DFT results

Formula; Space group; System; Theory; Remark; Result; observed
AgMgBi; C2/m; -; DFT-PBEsol; -; density of states within about 0.2 eV of the Fermi energy 0.177 states/eV per atom; -
Cs3Cu2O4; Cmcm; -; DFT-r2SCAN; -; "effective electron mass in the c direction 1.6 m_0; m_e*[100] 12 m_0; electron effective mass along [010] 40 m_0"; -
InGa4BSb6; P3m1; -; r²SCAN0; -; theoretical smallest direct gap 0.632 eV; -
SeS; P1; electron carriers; r²SCAN + SOC; -; peak τ-scaled power factor σS²/τ at 300 K under the constraint abs(S) ≥ 100 μV K⁻¹ 12 ×10¹⁰ W/(m K² s); -
La3Tl3Se2STe3; Cm; -; DFT-r2SCAN; -; formation enthalpy -1.53 eV per atom; -
C14H32B2MnO18; P-1; -; r²SCAN+rVV10 shifted to the HSE06 gap; -; "a-axis refractive index at 589 nm 1.47; refractive index at 589 nm nearly normal to the ac plane 1.68; n (λ = 589 nm, E at 4° to c) 1.73"; -
TiTaS3Se; P3m1; -; r²SCAN+rVV10; -; density of states within about 0.2 eV of the Fermi energy 0.399 states/eV per atom; -
C20H11ClN2O2; P-1; -; DFT-HSE06; -; "theoretical smallest direct gap 3.51 eV; theoretical energy gap including spin-orbit interaction 3.51 eV"; -
MnFeO(BO3); Pnma; (0 1 0)-oriented surface, outermost layer MnFeO(BO3), subsurface MnFeO(BO3), from the bulk band edges; DFT-HSE06; -; surface EA 3.39 eV; -
SrNi3(CO3)4; R32; 600 K; r²SCAN+U; -; "κ_L along a 1.5 W/(m·K); κ_L along b 1.5 W/(m·K); κ_ph ∥ c 1.5 W/(m·K)"; -
1T-SiTe2; -; uniaxial [1-100] strain of -1.2%; r²SCAN+D3(BJ); -; "lattice constant a 3.752 Å; length of lattice vector c 6.745 Å; ρ 5.665 g cm⁻³; average nearest-neighbor distance ⟨d_NN⟩ 2.699 Å; minimum distance from Si to its nearest neighbors 2.699 Å; distance from silicon to the furthest atom in its first coordination sphere 2.710 Å"; unstrained SiTe2 (phase not stated): density = 4.39 g/cm³
C7H15NO10Zn; P-1; -; r²SCAN + SOC; -; "valence-band spin splitting Δ_v 0.00 meV; spin-splitting coefficient α_VB 0.00 eV Å; spin splitting Δ_CB 0.00 meV; CB spin-splitting coefficient α 0.00 eV Å"; -
Hf3IrZn2; P-3m1; -; DFT-r2SCAN; -; formation enthalpy -0.46 eV per atom; -
SrAg2GeSe2S2; C2; -; DFT-r2SCAN; without LO-TO splitting; highest phonon wavenumber at q = 0 (without LO–TO splitting) 382 cm^-1; -
monoclinic HfO2; P2_1/c; copper in an interstitial position neighboring carbon replacing oxygen (Cu_{i}–C_{O}); PBE0; "C_O–Cu_i(+7) may not be converged; the host may rearrange around C_O(+6); C_O(+6) may not be converged; a level of C_O–Cu_i may be missing"; association energy (energy released on pairing) for (C_{O}-Cu_{i})⁺⁷ from C_{O}⁺⁶ + Cu_{i}⁺¹ -0.35 eV; -
C15H14BrNO; P-1; -; DFT-HSE06; -; "theoretical smallest direct gap 4.56 eV; theoretical energy gap including spin-orbit interaction 4.46 eV"; -